Computed values

Calculations on orthorhombic Gd2 H3 O3 Y1 (Imm2) with r2SCAN yield a bulk modulus B of 129 GPa.